First-principles data

1. CSi13 [R3]: LDA unit cell volume (hexagonal axes) 747.4 Å³, number of formula units Z 3
2. CaInSn4 [Immm]: PBEsol unit cell volume 321.7 Å³, number of formula units Z 2
3. ErAuAg4 [F-43m]: PBEsol (remark: not the ground state) unit cell volume 450.9 Å³, number of atoms in the cell 24
4. ZrW2 [P6_3/mmc]: PBEsol unit cell volume 218.0 Å³, number of atoms in the cell 12
5. Ru3Bi5 [P-3]: r2SCAN+rVV10 unit cell volume (Z = 10) 2190 Å³
6. Y8C3N [R-3m]: PBEsol unit cell volume (hexagonal axes, Z = 3) 781.6 Å³
7. Co6BSi2 [P-62m]: r2SCAN (remark: doubtful) unit cell volume (Z = 1) 90.66 Å³
8. ordered In1.5Ga0.5O3 [R3]: PBEsol unit cell volume (hexagonal axes, 30 atoms) 357.3 Å³
9. Au5In2Sn2 [P-3m1]: PBEsol unit cell volume 193.0 Å³, number of formula units Z 1, volume per atom 21.45 Å³
10. TaW2MoSe8 [Imm2]: r2SCAN+D3(BJ) unit cell volume 500.3 Å³, number of atoms in the cell 24, volume per atom 20.85 Å³
11. Cu2ZnGeTe4 [Aem2]: MACE-MPA-0 (machine-learned potential) unit cell volume (32 atoms) 908.6 Å³
12. C6H16Cl4N2O4Pd [P-1]: r2SCAN+rVV10 unit cell volume (Z = 1) 360.0 Å³